Computed values

At the PET-OMat-S (machine-learned potential) level, tetragonal Cu₈Co [No. 139] shows a cell volume (18 atoms) of 211.5 Å³.

According to BEEF-vdW, YbInGa [P63mc] has a cell volume of 147.5 Å³ and a number of atoms in the cell of 6.